DFT results

We ran HSE06 on Sr2CoMoO6 (space group C2/m) and found that its electronic contribution to the dielectric constant is 4.85, its refr. index is 2.20, its birefringence is 0.019, its optical reflectivity at photon energies below E_g is 0.141 and its electronic contribution to the polarizability is 16.6 Å³ per formula unit. We ran MACE-MPA-0 (machine-learned potential) on W4Mn5Cr3Ge2Si2 (space group Fmm2) and found that its v_t (polycrystal) is 2.680 km s⁻¹ and its Debye temperature from elastic constants is 381.4 K. Experimentally, AlAs (F-43m) has a shear modulus of 42.4 GPa, a Young's modulus of 116 GPa, a Poisson's ratio of 0.3 (zincblende), a C11 of 119.3 GPa (zinc blende, 300 K) and a C12 of 57.5 GPa (zincblende). We ran HSEsol on zinc-blende AlAs (space group F-43m) and found that its isotropic modulus of rigidity is 44.3 GPa, its aggregate Young's modulus is 112 GPa, its Poisson's ratio of a randomly oriented polycrystal is 0.262, its C11 is 119 GPa, its C12 is 58.2 GPa and its C13 is 58.2 GPa. We ran r2SCAN on In6PdLa (space group #123) and found that its plasma energy ħω_p is 4.35 eV, its √⟨v_F²⟩ is 7.64 ×10⁵ m/s, its λ × ρ_0 is 21.4 ×10⁻¹⁶ Ω m², its minimum plasma frequency is 3.36 eV, its largest principal plasma frequency is 4.77 eV and its ρλ product along the best axis is 18.4 ×10⁻¹⁶ Ω m². When ZnBiCsSe3 (space group #11) is calculated with r2SCAN+rVV10, the average volume per atom is 32.3 A^3/atom. We ran r2SCAN on WV6Ti (space group #38) and found that its average atomic basin volume of titanium from Bader analysis is 10.8 Å^3, its average atomic basin volume of vanadium from Bader analysis is 13.5 Å^3 and its average atomic basin volume of tungsten from Bader analysis is 22.6 Å^3. When Cu2ScInO4 (space group P-3m1) (at 600 K) is calculated with r2SCAN, the lattice contribution to the thermal conductivity parallel to a is 8.9 W m-1 K-1, the κ_L along b is 8.9 W m-1 K-1 and the lattice thermal conductivity along the c axis is 12 W m-1 K-1. We ran HSE06 on GaBiSrO4 (space group #63) and found that its theoretical band gap is 2.95 eV. When Sn(SO4)2·2H2O (space group #14) is calculated with r2SCAN+rVV10, the conduction-band effective mass normal to the (001) plane is 0.69 m_0, the effective mass of electrons along the crystallographic a axis is 0.90 m_0 and the m_e*[010] is 1.1 m_0. When ordered W0.25Mo0.75 (space group #166) is calculated with r2SCAN, the shear modulus of elasticity is 135 GPa, the Young modulus is 350 GPa, the Poisson's coefficient ν is 0.30, the calculated density is 12.5 g cm⁻³, the bulk modulus under hydrostatic loading is 285 GPa and the universal anisotropy factor A_U is 0.17. We ran r2SCAN+SOC on V2TaC2 (space group #166) and found that its average volume per atom is 11.1 A^3/atom. We ran r2SCAN on ordered Ba0.5Ca0.5Pt (space group #187) and found that its imaginary part of the interband dielectric function at 0.5 eV is 76, its imaginary part of the interband dielectric function at 0.75 eV is 33, its imaginary part of the interband dielectric function at 1 eV is 12, its imaginary part of the interband dielectric function at 1.25 eV is 7.5, its imaginary part of the interband dielectric function at 1.5 eV is 7.0 and its imaginary part of the interband dielectric function at 2 eV is 5.5. We ran PBEsol on TlBiF6 (space group #148) (biaxial ε_∥ = -1.2%, (10-10) plane) and found that its c-axis length is 15.19 Å, its calculated density is 5.760 g cm⁻³, its average nearest-neighbor distance is 2.183 Å, its shortest bond length from Tl to its first coordination sphere is 2.172 Å, its distance from Tl to its farthest first-shell neighbor is 2.174 Å and its perpendicular strain ε_⊥ along the (10-10) normal is 0.531 %. We ran r2SCAN on Ni2HoB2 (space group #15) and found that its elastic tensor component C46 is -19.7 GPa. We ran r2SCAN+rVV10 on ordered Hf0.25Zr0.75Se2 (space group #166) and found that its magnitude of C_Q(Zr) is 8.63 MHz and its highest Zr NQR frequency is 2.58 MHz. When holes in ordered CuTe0.5Se1.5 (space group #9) is calculated with r2SCAN + SOC (remark: The undoped crystal's own electrons and holes change the coefficient by 10 μV/K or more up to 10¹⁹ per cm³ at 600 K and up to 10²⁰ at 900 K, and the second set's often at heavier doping and lower temperature too. Those values hang on the gap, and on giving electrons and holes the same relaxation time. r2SCAN usually makes a gap too narrow. HSE06 gives these bands a gap of 0.97 eV), the Seebeck coefficient at 900 K and a carrier concentration of 1e+18 cm⁻³ is 4 uV/K, the Seebeck coefficient at 900 K and a carrier concentration of 1e+19 cm⁻³ is 99 uV/K, the Seebeck coefficient at 900 K and a carrier concentration of 1e+20 cm⁻³ is 329 uV/K and the Seebeck coefficient at 900 K and a carrier concentration of 1e+21 cm⁻³ is 177 uV/K. We ran r2SCAN on Ca4SrP8 (space group #12) (evaluated at temperature T = 600 K) and found that its lattice heat conductivity is 2.1 W m-1 K-1, its phonon thermal conductivity of the isotopically pure crystal is 2.2 W m-1 K-1, its lattice thermal conductivity of a polycrystal with 100 nm grains is 1.7 W m-1 K-1, its lattice contribution to the thermal diffusivity is 1.2 mm²/s, its C_V per unit volume is 1.74 MJ/(m³ K) and its heat-capacity-weighted phonon–phonon linewidth in per cent of frequency is 2.3. We ran r2SCAN on AmSb3O9 (space group #63) and found that its shortest Sb–O bond length is 1.92 Å and its shortest Am–O bond length is 2.38 Å. We ran HSE06 on amorphous Si92Ta8 oxynitride with 38% N (remark: a learned potential made the glass) and found that its theoretical bandgap energy with band tails included is 3.314 eV. We ran r2SCAN+rVV10 on MnCsSbS3 (space group #63) and found that its distance to the convex hull is 65 meV/atom, its crystal binding energy relative to isolated atoms is 3.61 eV per atom, its calculated density is 4.11 g cm⁻³ and its formation energy with SOC is -0.897 eV per atom. We ran M06-SX on BiYO2Se (space group #63) (biaxial ε_∥ = +2.4%, (100) plane) and found that its theoretical lowest direct bandgap is 2.836 eV. When glassy Sb48Se47Ge5 is calculated with r2SCAN+rVV10 (remark: a learned potential made the glass), the mass density (ρ) is 5.39 g cm⁻³. When CsScS2 (space group P63/mmc) (-3% uniaxial strain along [1-100]) is calculated with HSE06, the average volume per atom is 25.4 A^3/atom. We ran HSE06 on AgLiZr (space group #129) and found that its lowest zone-center optical phonon frequency (negative if imaginary) is 51.07 cm^-1.